MnRh3 [Pm-3m, No. 221]
functional: r²SCAN
plasma frequency: 5.02 eV
rms Fermi velocity: 3.64 ×10⁵ m/s
resistivity times mean free path: 7.74 ×10⁻¹⁶ Ω m²

Au2NiSn [P4/mmm, No. 123]
functional: GGA-PBEsol
remark: without LO-TO splitting
highest zone-center phonon frequency: 181 cm-1

C12H16Br2N4NiO4 [P21/c, No. 14]
functional: HSE
calculated least direct gap: 3.97 eV

LaPI [C2/m]
functional: r2SCAN+rVV10
hole mass (along a): 0.81 m_e
hole mass (along b): 2.6 m_e

ZrSnS3 [Pnma, No. 62], Zr interstitial
functional: r2SCAN+rVV10 with HSE06 band edges
remark: further charges may be stable
transition level above valence band (+4/+3): 0.66 eV
transition level below conduction band (+4/+3): 0.86 eV
transition level above valence band (+3/+2): 0.92 eV
transition level below conduction band (+3/+2): 0.61 eV
transition level above valence band (+2/+1): 1.28 eV
transition level below conduction band (+2/+1): 0.25 eV

InAl4P4Sb [R3m, No. 160], neutral In antisite on the Al site (site 4 of 4), supercell size: 40 atoms
functional: DD-r2SCANH
calculated widest gap near the Fermi level: 1.165 eV
calculated gap between filled and empty levels: 1.165 eV

TlY2PuO8 [Cmmm, No. 65]
functional: r²SCAN
distance to the next valence band of its spin: 0.10 eV

Zr2InTe4 [P2/m, No. 10]
functional: r²SCAN
volume: 34 Å³/atom

ZrCu2Ga3 [Cmmm, No. 65]
functional: r²SCAN
interband ε2 (3 eV): 19
interband ε2 (5 eV): 10

HfTiO4 [P2/c]
functional: r²SCAN
nearest neighbours (Ti–O): 1.84 Å
nearest neighbours (Hf–O): 2.11 Å

MgSeO4 [Cmcm, No. 63], S at the O position, 8f site at (0, 0.24, 0.04)
functional: r2SCAN with HSE06 band edges
emission width at 300 K (electron capture at charge +1): 0.59 eV

Rh2ZrSn [I4/mmm, No. 139]
functional: r²SCAN
permittivity at 633 nm (ε1): 18
permittivity at 633 nm (ε2): 20

cubic InP(100)/monoclinic Sb2AsS2(20-1) stack
functional: r2SCAN+rVV10 with HSE06 band edges
valence offset (film less substrate): -0.32 eV
conduction offset (film less substrate): 0.45 eV

Mn3VS8 [P63mc, No. 186]
functional: HSE
calculated gap of one spin: 1.61 eV

La8PdAu4 [R-3m, No. 166]
functional: GGA-PBEsol
bulk modulus: 41 GPa

EuCdSn [P63mc, No. 186]
functional: MACE-MPA-0 (machine-learned potential)
volume: 28 Å³/atom

In2Sn2O7 [Fd-3m]
functional: r²SCAN
electron density of states mass: 0.19 m_e
effective density of conduction states at 300 K: 2e+18 per cm³
distance to the next conduction band: 3.55 eV
hole mass: 1.5 m_e
hole density of states mass: 3.7 m_e
effective density of valence states at 300 K: 1.8e+20 per cm³

Zn3BeO4 [I-42m]
functional: r2SCAN shifted to the HSE06 gap
refractive index at long wavelengths: 1.88
electronic permittivity: 3.53
refractive index at 589 nm: 1.92
birefringence at long wavelengths: 0.000
birefringence at 589 nm: 0.001
Abbe number: 24

Sc2Rh5AlB2 [P4/mbm, No. 127]
functional: r²SCAN
states at the Fermi level per eV per atom of its element (Sc 3d): 0.28
states at the Fermi level per eV per atom of its element (Rh 4d): 0.24
states at the Fermi level per eV per atom of its element (Al 3p): 0.12
states at the Fermi level per eV per atom of its element (B 2p): 0.16

HfRh3 [Pm-3m, No. 221]
functional: r²SCAN
nearest neighbours (Hf–Rh): 2.77 Å

indium zinc oxide glass (In0.73Zn0.27O1.365)
functional: r2SCAN+rVV10
remark: a learned potential made the glass
harmonic heat capacity (100 K): 0.180 J/(g K)
harmonic heat capacity (150 K): 0.257 J/(g K)
harmonic heat capacity (200 K): 0.314 J/(g K)
harmonic heat capacity (250 K): 0.355 J/(g K)
harmonic heat capacity (300 K): 0.384 J/(g K)
harmonic heat capacity (400 K): 0.419 J/(g K)

Mg2Hg4Se5S [Cm, No. 8], biaxial ε∥ = +1.5%, (100) plane
functional: AM05
calculated band gap: 0.2 eV

Ba2Fe3B5 [C2, No. 5]
functional: r²SCAN
states at the Fermi level: 0.41 per eV per atom

Mn2Fe2Pd3 [Imm2, No. 44], +4.5% [100]/[010] shear strain
functional: HSE
density of states within about 0.2 eV of the Fermi level: 0.297 states/eV per atom
spin polarisation near the Fermi level: -30.88 %
largest spin moment on one atom: 3.872 μB